Computed values

When beta-Nb2C is calculated with r2SCAN, from the optical spectrum, the Drude plasma frequency is 3.20 eV.
We ran PBEsol, from the optical spectrum on tetragonal CaPd2Ga2 (I4/mmm, #139) (wavelength: 633, thickness: 10) and found that its Drude plasma frequency is 6.17 eV.
We ran r2SCAN, from the optical spectrum on orthorhombic Ti2IrB2 (Cmmm, #65) (wavelength: 633, thickness: 10) and found that its Drude plasma frequency is 5.13 eV.
We ran r2SCAN, from the optical spectrum on tetragonal SrLaCdH (P4/nmm, #129) (wavelength: 633, thickness: 10) and found that its Drude plasma frequency is 3.46 eV.
When orthorhombic PbPd4Te3 (Imm2, #44) is calculated with r2SCAN, from the optical spectrum, the Drude plasma frequency is 4.20 eV.
We ran r2SCAN+rVV10, from the optical spectrum on trigonal Y3C2 (P-3m1, #164) and found that its Drude plasma frequency is 2.04 eV.
When cubic NaSrHg2 (Fm-3m, #225) (wavelength: 800, thickness: 10) is calculated with PBEsol, from the optical spectrum, the Drude plasma frequency is 5.63 eV.
When orthorhombic CsCu2Se2 (Pmm2, #25) (wavelength: 633, thickness: 10) is calculated with r2SCAN, from the optical spectrum, the Drude plasma frequency is 3.08 eV.
When orthorhombic Ca2Cu (Pnma, #62) is calculated with r2SCAN, from the optical spectrum, the Drude plasma frequency is 3.45 eV.
We ran r2SCAN, from the optical spectrum on trigonal ScZn2Ga3 (P-3m1, #164) and found that its Drude plasma frequency is 4.30 eV.
When rhombohedral In4Sn (R-3m, #166) is calculated with r2SCAN+rVV10, from the optical spectrum, the Drude plasma frequency is 8.60 eV.
We ran r2SCAN, from the optical spectrum on tetragonal CaLu2Pd3 (P4/mmm, #123) and found that its Drude plasma frequency is 5.92 eV.
When KMo6S8 (R-3) (wavelength: 633, thickness: 10) is calculated with r2SCAN, from the optical spectrum, the Drude plasma frequency is 1.43 eV.